First-principles data

At the PBEsol+DMFT level, ScIrCoGe (space group F-43m) (on the lattice of ScIrCoSn) shows a coefficient of the T-linear term in the electronic heat capacity of 55.12 mJ/(mol K²).
At the r2SCAN meta-GGA level, monoclinic Ag3In2Sn2 (space group C2/m, No. 12) shows an energy above the hull (EAH) of 107 meV/atom, an E_coh of 2.78 eV/atom, a D(E_F) of 0.32 per eV per atom, an unrenormalized Sommerfeld coefficient γ_0 of 5.32 mJ/(mol K²), a theoretical density of 8.08 g/cm^3 and a formation energy per atom including spin-orbit coupling of 0.066 eV/atom.
According to r2SCAN meta-GGA, trigonal Mg3HfCo8 (space group P3m1, No. 156) has an energy above the hull (EAH) of 13 meV/atom, an E_coh of 4.18 eV/atom, a D(E_F) of 0.79 per eV per atom, an unrenormalized Sommerfeld coefficient γ_0 of 22.3 mJ/(mol K²), a theoretical density of 7.54 g/cm^3 and a formation energy per atom including spin-orbit coupling of -0.073 eV/atom.
At the PBEsol+DMFT level, Ti2CoCu2 (space group I4/mmm) shows a coefficient of the T-linear term in the electronic heat capacity of 17.735 mJ/(mol K²).
According to PBEsol+DMFT, MnFe (space group Cmmm) (-2.4% biaxial strain in the (010) plane) has a coefficient of the T-linear term in the electronic heat capacity of 13.760 mJ/(mol K²).
At the r2SCAN meta-GGA level, orthorhombic YNi2Al5 (space group Immm, No. 71) shows an energy above the hull (EAH) of 10 meV/atom, an E_coh of 4.53 eV/atom, a D(E_F) of 0.28 per eV per atom, an unrenormalized Sommerfeld coefficient γ_0 of 5.36 mJ/(mol K²) and a theoretical density of 4.39 g/cm^3.
At the r2SCAN meta-GGA level, Ni0.61Au0.22P0.17 glass (remark: a learned potential made the glass; the alloy has partly unmixed) shows a vibrational entropy at room temperature of 4.04 k_B per atom and a zero point energy E_ZP of 34.5 meV/atom.
At the hybrid HSE06, quasi-harmonic to first order, at constant pressure, with the electrons' part, if any level, FeN (space group F-43m) shows a specific heat at constant pressure at room temperature calculated with HSE06 of 36.8 J/(mol K).